Computed values

Ca₃Mg₃Ga₈ in Immm, #71
functional: DFT (r2SCAN)
energy above the convex hull: 17 meV per atom
atomisation energy per atom: 2.87 eV/atom
N(E_F): 0.28 per eV per atom
unrenormalised electronic heat capacity coefficient: 9.2 mJ/(mol K²)
density ρ: 4.33 g/cm³

non-crystalline zinc hafnium silicon oxide (Hf/(Zn+Hf+Si) = 0.26, Si/(Zn+Hf+Si) = 0.05)
functional: r²SCAN+rVV10
remark: a learned potential made the glass
vibrational entropy at 300 K: 2.71 k_B per atom
zero-point vibrational energy: 62.9 meV per atom

Na₃CrV₃S₈ in R3m, #160
functional: DFT (r2SCAN)
energy above the convex hull: 12 meV per atom
atomisation energy per atom: 4.21 eV/atom
N(E_F): 0.24 per eV per atom
unrenormalised electronic heat capacity coefficient: 8.4 mJ/(mol K²)
density ρ: 3.15 g/cm³

SrLaMg₆ in Amm2, #38
functional: DFT (r2SCAN)
energy above the convex hull: 85 meV per atom
atomisation energy per atom: 2.04 eV/atom
N(E_F): 0.91 per eV per atom
unrenormalised electronic heat capacity coefficient: 17.12 mJ/(mol K²)
density ρ: 2.69 g/cm³

Li₂CdI₄ in I4̄, #82
functional: r²SCAN+rVV10
C_v(50 K): 89.6 J/(mol K)
C_v(100 K): 126.0 J/(mol K)
C_v(200 K): 156.1 J/(mol K)
C_v(298 K): 165.2 J/(mol K)
C_v(600 K): 172.2 J/(mol K)
C_v(1000 K): 173.6 J/(mol K)

La₃SnO in P1̄, #2
functional: r²SCAN+rVV10
energy above the convex hull: 108 meV per atom
atomisation energy per atom: 5.42 eV/atom
N(E_F): 0.53 per eV per atom
unrenormalised electronic heat capacity coefficient: 6.25 mJ/(mol K²)
density ρ: 6.26 g/cm³
formation energy with SOC: -1.618 eV/atom

Sr₃Al₂SnO₉ in P3̄m1, #164
functional: DFT (r2SCAN)
C_v(50 K): 48 J/(mol K)
C_v(100 K): 136 J/(mol K)
C_v(200 K): 249 J/(mol K)
C_v(298 K): 302 J/(mol K)
C_v(600 K): 352 J/(mol K)
C_v(1000 K): 366 J/(mol K)

BaCu₂Ga in R3̄m, #166
functional: DFT (r2SCAN)
C_v(50 K): 46.0 J/(mol K)
C_v(100 K): 76.4 J/(mol K)
C_v(200 K): 92.4 J/(mol K)
C_v(298 K): 96.4 J/(mol K)
C_v(600 K): 98.8 J/(mol K)
C_v(1000 K): 99.6 J/(mol K)

SrRh2H7 in Cmmm
functional: DFT (r2SCAN)
energy above the convex hull: 14 meV per atom
atomisation energy per atom: 3.27 eV/atom
N(E_F): 0.07 per eV per atom
unrenormalised electronic heat capacity coefficient: 1.8 mJ/(mol K²)
density ρ: 5.66 g/cm³

MgZr₃P₄ in P2/c, #13
functional: DFT (r2SCAN)
energy above the convex hull: 30 meV per atom
atomisation energy per atom: 5.36 eV/atom
N(E_F): 0.36 per eV per atom
unrenormalised electronic heat capacity coefficient: 6.80 mJ/(mol K²)
density ρ: 4.69 g/cm³

Ti₂WMoCo₈ in P3m1, #156
functional: PBEsol+DMFT
Sommerfeld coefficient: 86.88 mJ/(mol K²)

Mn₂Ni₃Si in P6₃/mmc, #194
functional: DFT (r2SCAN)
energy above the convex hull: 3 meV per atom
atomisation energy per atom: 4.62 eV/atom
N(E_F): 0.55 per eV per atom
unrenormalised electronic heat capacity coefficient: 7.74 mJ/(mol K²)
density ρ: 7.29 g/cm³

Ba₂TbReO₆ in Fm3̄m, #225
functional: DFT (r2SCAN)
energy above the convex hull: 0.0 meV per atom
N(E_F): 0.41 per eV per atom
unrenormalised electronic heat capacity coefficient: 9.6 mJ/(mol K²)
density ρ: 8.01 g/cm³
non-4f contribution to the total magnetic moment: 0.00 μB per formula unit
formation energy with SOC: -2.909 eV/atom

Y₂PtSn₂ in C2/m, #12
functional: DFT (r2SCAN)
energy above the convex hull: 33 meV per atom
atomisation energy per atom: 5.11 eV/atom
N(E_F): 0.55 per eV per atom
unrenormalised electronic heat capacity coefficient: 6.45 mJ/(mol K²)
density ρ: 8.35 g/cm³
formation energy with SOC: -1.011 eV/atom

NbCuGe₂ in P4/nmm, #129
functional: DFT (r2SCAN)
energy above the convex hull: 0.0 meV per atom
atomisation energy per atom: 4.80 eV/atom
N(E_F): 0.26 per eV per atom
unrenormalised electronic heat capacity coefficient: 2.44 mJ/(mol K²)
density ρ: 8.27 g/cm³

BaAg₃F₁₂ in R3̄c, #167
functional: DFT (r2SCAN)
energy above the convex hull: 54 meV per atom
atomisation energy per atom: 2.98 eV/atom
N(E_F): 0.60 per eV per atom
unrenormalised electronic heat capacity coefficient: 22.6 mJ/(mol K²)
density ρ: 4.94 g/cm³